Simulation summary

| formula | symmetry | case | functional | remark | result | experimental value |
|---|---|---|---|---|---|---|
| Sc2Zr8O19 | P-4m2, No. 115 | - | DFT (r2SCAN) | - | electron effective mass in the ab plane 0.70 m_e | - |
| gallium(III) telluride (Ga2Te3) | I4_1md, No. 109 | - | DFT-PBEsol | doubtful | mean high-frequency relative permittivity 8.335; static refractive index n(0) averaged over directions 2.887 | - |
| Cu-MOF-74 (C8H2Cu2O6) | - | (02-21) slab, top layer O, then 2 O (out of HCO2), HC (out of HCO2) and Cu | r2SCAN+rVV10 | - | γ_surf 0.3 J/m² | - |
| Rb2PdF5 | P4/mmm, No. 123 | - | HSE12s | - | min. optical phonon freq. at Γ (imag. as negative) 46.87 1/cm | - |
| Ba2LaTaO6 | C2/m, No. 12 | - | hybrid DFT (HSE06) | - | theoretical bandgap 5.1 eV | - |
| Cu2GaBTeSe3 | P1, No. 1 | - | SCAN | doubtful: it includes the strain energy of another functional's geometry | E_form -0.3 eV per atom | - |
| Sr2PdScO6 | P2_1/c, No. 14 | - | hybrid DFT (HSE06) | - | theoretical lowest direct bandgap 0.61 eV | - |
| Mn3Ti3Sb2O16 | P1, No. 1 | - | r2SCAN+U shifted to the HSE06 gap | - | 589 nm refractive index for polarization 13° off the c-axis 2.18; index of refraction at 40° to the b-axis for a wavelength of 589 nm 2.36; index of refraction at 589 nm along a principal axis tilted 17° from a 2.40 | - |
| CaInGaBi | Pmmm | - | r2SCAN+rVV10 | - | Vzz(Bi) 56.0 ×10²¹ V/m²; electric field gradient asymmetry η at the bismuth nucleus 0.05; magnitude of CQ(Bi) 571 MHz; maximum bismuth nuclear quadrupole resonance (NQR) frequency 95.2 MHz | - |
| TlCuAlF6 | C2, No. 5 | - | r2SCAN+U | - | n(Al 3p) per atom summed over filled states 0.5; DOS-weighted average of E − E_VBM over occupied Al 3p states -4.34 eV; n(F 2p) per atom summed over filled states 5.7; DOS-weighted average of E − E_VBM over occupied F 2p states -3.31 eV | - |
| Sc2Ni | Fd-3m, No. 227 | - | DFT (r2SCAN) | - | reflectance dip wavelength 650 nm; reflectance at the dip 50 % | - |
| LaCuNb2O7Br (001) surface | P4/mmm, No. 123 | top layer a half-occupied layer of CuBr, then O | DFT (r2SCAN) | - | m_loc of the uppermost Cu sites 0.60 μB | - |
| tetragonal YOF | P4/nmm | - | DFT (r2SCAN) | has imaginary modes | high-frequency dielectric constant 3.18; refractive index 1.78; double refraction 0.094; sub-bandgap reflectance 0.079; clamped-ion polarisability 4.13 Å³ per formula unit; ωLO,max 626 1/cm | refractive index 1.728 (tetragonal, at 589 nm, middle principal value) |
| Ni12SnB5 | Immm, No. 71 | - | DFT (r2SCAN) | - | volume per atom 10 A^3/atom | - |
| CsBr2Cl6 | C2/c | - | r2SCAN+rVV10 | - | energy above hull (E_hull) 78 meV per atom; crystal binding energy relative to isolated atoms 1.91 eV per atom; ρ 3.06 g/cm^3 | - |
| GeTe2F12 | Pnnm, No. 58 | at 300 kelvin | r2SCAN+rVV10 | - | median mean free path of heat carriers 3.8 nm; median phonon group velocity (heat-carrying modes) 1.4 km s⁻¹; median phonon scattering time for heat-carrying modes 2.4 ps | - |
| Ba2Cu3ScO6 | P4/mmm, No. 123 | - | DFT (r2SCAN) | - | conduction-band effective mass 1.10 m_e | - |
| t-barium tetrafluorostannate | - | point defect H_i | DD-RSH-CAM | - | (-/+) transition level above the valence band 3.71 eV; (-/+) transition level below the conduction band 2.05 eV | - |
| sodium iron double tungstate (NaFeW2O8) | P2/c, No. 13 | - | r2SCAN+U | - | net spin moment 0.0 Bohr magnetons per atom | - |
| tetragonal Zr3GeO8(001)/tetragonal PtS(101) junction | - | - | r2SCAN+rVV10 | - | ideal work of separation 0.76 J/m²; d_min (film–substrate) 2.21 Å; interface dipole potential -0.45 eV | - |
| V3Ni4Ga2 | P-3m1, No. 164 | - | DFT (r2SCAN) | - | modulus of rigidity (G) 54.7 GPa; tensile modulus 150 GPa; Poisson coefficient 0.37; ρ 8.07 g/cm^3; hydrostatic bulk modulus 197 GPa; A^U 8.7 | - |
| B2 calcium oxide | - | - | DFT (r2SCAN) | - | energy above hull (E_hull) 477 meV per atom; crystal binding energy relative to isolated atoms 5.20 eV per atom; ρ 3.81 g/cm^3 | CaO (Fm-3m): cohesive energy 1062.5 kJ/mol, or 5.506 eV per atom (298 K, enthalpy of atomisation at 298.15 K), density 3.32 g/cm³ (theoretical density) |
| Sc2ZrN2 | R-3m | - | DFT (r2SCAN) | - | net spin moment 0.0 Bohr magnetons per atom | - |
| Zr3Pd4Ga4 | Immm, No. 71 | - | DFT (r2SCAN) | - | width of the hyperbolic frequency range 0.00 eV; average interband contribution to Im(ε) in the 800–2500 nm range 42 | - |
| Sr2Ca3Ag2 | C2/m | - | DFT (r2SCAN) | - | σ_abs/V for a small spherical nanoparticle in water at λ = 400–700 nm 70 μm²/μm³; σ_abs/V for a small spherical nanoparticle in water at λ = 700–1350 nm 5.7 μm²/μm³ | - |
| Fm-3m SrO(100) on R-3m KLaO2(10-14) | - | - | r2SCAN+rVV10 with HSE06 band edges | - | valence band offset of SrO with respect to KLaO2 -0.0747 eV; conduction band offset of SrO with respect to KLaO2 -0.430 eV | - |
| AgCu2Se2 | Pmma, No. 51 | - | DFT (r2SCAN) | - | net spin moment 0.0 Bohr magnetons per atom | - |
| Na2TlHgCl6 | R3, No. 146 | - | r2SCAN+rVV10 | - | plasma frequency 1.03 eV; root mean square (RMS) electron velocity on the Fermi surface 1.83 ×10⁵ m/s; ρ0λ product 89.4 ×10⁻¹⁶ Ω m²; smallest intraband plasma frequency 0.90 eV; maximum plasma frequency 1.26 eV; resistivity scaling figure of merit ρλ for the best axis 62.5 ×10⁻¹⁶ Ω m² | - |
| ordered Ga0.25Al0.75As | P-43m, No. 215 | - | r2SCAN's bands fitted to HSE06's (with spin-orbit coupling) | - | HSE06+SOC band gap of the bands used 1.79 eV | - |
| ordered Sn2.5Ge0.5Sb2 | I4/mmm, No. 139 | - | r2SCAN+rVV10 | - | N(EF) 0.44 per eV per atom | - |
| Hf2SnC | R3m | - | PET-OMAD-S (machine-learned potential) | - | min. optical phonon freq. at Γ (imag. as negative) 71.65 1/cm | - |
| fcc copper | - | +2% strain applied along the [110] axis | DFT-PBEsol | - | ρ(300 K) 2 uOhm cm | unstrained Cu (Fm-3m): resistivity 1.67 μΩ cm (pure copper) |